Computed values

With DFT (r2SCAN), we obtain for rhombohedral GaBN₂ (R3m) a hole eff. mass (directional harmonic avg.) of 0.567 m_e, a Hill-averaged shear modulus GH of 121.5 GPa, a Hill Young's modulus EH of 313.8 GPa, a C11 of 368.7 GPa and a C12 of 209.3 GPa.
With DFT (r2SCAN), we obtain for KCuI2 (I-42d) a hole eff. mass (directional harmonic avg.) of 0.987 m_e.
Calculations on tetragonal LaAlOSe₂ (P4/nmm) with DFT-PBEsol yield a hole eff. mass (directional harmonic avg.) of 0.401 m_e.
Calculations on orthorhombic WTeO₆ (Cmmm) ((100) plane strained biaxially by +0.8%) with DFT (r2SCAN) (remark: doubtful) yield a hole eff. mass (directional harmonic avg.) of 1.667 m_e.
With DFT-PBEsol, we obtain for rhombohedral ordered Sn₀.₂Ge₀.₈S₀.₆Te₀.₄ (R3m) (remark: doubtful: the gap is so narrow that the bands may be inverted) a hole eff. mass (directional harmonic avg.) of 0.197 m_e.
Calculations on trigonal BaTiAs₂O₈ (P3̄) with DFT (r2SCAN) (remark: doubtful) yield a hole eff. mass (directional harmonic avg.) of 1.929 m_e.
With DFT-PBEsol, we obtain for monoclinic Ag₂CdGeS₃Se (Cm) (remark: doubtful: the gap is so narrow that the bands may be inverted) a hole eff. mass (directional harmonic avg.) of 0.154 m_e.
Calculations on tetragonal LuBiO₂I₂ (P4mm) with r2SCAN+D3(BJ) yield a hole eff. mass (directional harmonic avg.) of 0.626 m_e.
Calculations on CaMgO2 (Pmmn) with revTPSS yield a hole eff. mass (directional harmonic avg.) of 0.879 m_e.
Calculations on Cd2MgSe2Te (P3m1) with DFT (LDA) yield a hole eff. mass (directional harmonic avg.) of 0.237 m_e.
With MS2, we obtain for a sheet of Ga4TeSeS2 (-1.5% uniaxial strain along a shortest lattice vector) a hole eff. mass (directional harmonic avg.) of 0.214 m_e.
With hybrid DFT (HSE06), we obtain for trigonal strontium manganese tungsten oxide SrMnWO₆ (P312) a hole eff. mass (directional harmonic avg.) of 2.383 m_e, a Hill-averaged shear modulus GH of 51.00 GPa, a Hill Young's modulus EH of 132.5 GPa, a C11 of 248.1 GPa, a C12 of 109.7 GPa and a C13 of 58.39 GPa.
With DFT (LDA), we obtain for triclinic C₂₈H₁₂F₄N₄O₂S₂ (P1̄) (external pressure of 3 GPa) (remark: doubtful: the gap is so narrow that the bands may be inverted) a hole eff. mass (directional harmonic avg.) of 0.849 m_e.
With DFT-PBEsol, we obtain for monoclinic potassium mercury tin sulfide K₂HgSnS₄ (C2) (remark: doubtful) a hole eff. mass (directional harmonic avg.) of 2.776 m_e.
Calculations on tetragonal potassium calcium magnesium arsenide K₂CaMgAs₂ (P4̄m2) with r2SCAN+rVV10 (remark: doubtful) yield a hole eff. mass (directional harmonic avg.) of 1.881 m_e.
Calculations on a 2D sheet of triclinic VNICl₃ (P1̄) (2 layers thick) with r2SCAN+D3(BJ) (remark: doubtful) yield a hole eff. mass (directional harmonic avg.) of 1.986 m_e.
With DFT (r2SCAN), we obtain for triclinic MgPb₃TeS₂Se (P1) (external pressure of 1.5 GPa) a hole eff. mass (directional harmonic avg.) of 0.263 m_e.
Calculations on KRb5Ag2Br4 (C2/m) with DFT (r2SCAN) (remark: doubtful) yield a hole eff. mass (directional harmonic avg.) of 1.596 m_e.
With WC, we obtain for orthorhombic SrAl₂S₂Se₂ (Cccm) a hole eff. mass (directional harmonic avg.) of 0.710 m_e.
Calculations on a 2D sheet of monoclinic thiodithiazyl dichloride (N₂S₃Cl₂) (P2₁) (1-layer slab) with DFT (LDA) yield a hole eff. mass (directional harmonic avg.) of 1.627 m_e.
With DFT-PBEsol, we obtain for rhombohedral magnesium hafnate (MgHfO₃) (R3̄) (remark: doubtful) a hole eff. mass (directional harmonic avg.) of 2.099 m_e.
Calculations on orthorhombic MgPb₃Se₃Te (Pmm2) with DFT (r2SCAN) (remark: doubtful) yield a hole eff. mass (directional harmonic avg.) of 0.120 m_e.
With DFT (LDA), we obtain for monoclinic Ag₂CdSiSSe₃ (Cm) (remark: doubtful: the gap is so narrow that the bands may be inverted) a hole eff. mass (directional harmonic avg.) of 0.672 m_e.
With vdW-DF2, we obtain for BaSrAsBr (R3m) (remark: doubtful) a hole eff. mass (directional harmonic avg.) of 1.547 m_e.